| Formula | Symmetry | System | Theory | Remark | Result |
|---|---|---|---|---|---|
| Hf3Zr4 | P63/m | - | r²SCAN | - | average partial charge on hafnium by Bader partitioning -0.29 e; average partial charge on zirconium by Bader partitioning 0.22 e |
| CaY2Se4 | Imma | - | r²SCAN and r²SCAN+rVV10 | - | ion-clamped dielectric constant 5.89; vibrational part of the static dielectric constant 7.63; index of refraction 2.43; refractive index anisotropy (Δn) 0.081; R (below Eg) 0.173; electronic dipole polarizability 28.9 Å³ per formula unit |
| hexagonal La2O3 | - | Hf on the La site next to a native O interstitial | HSE | the host may rearrange around Hf_La–O_i(-3) | metastable (2−/3−) triple acceptor level above the valence band 5.09 eV; metastable (2−/3−) triple acceptor level below the conduction band 0.21 eV |
| HoBiI6 | C2 | - | r²SCAN+rVV10 | 4f levels left out | monolayer electron affinity 3.35 eV; vertical distance between the top and bottom atoms of a layer 3.53 Å; layer strain upon isolation from the bulk 0.3 %; bulk interlayer spacing 6.97 Å; d_min (interlayer, atom to atom) 4.23 Å |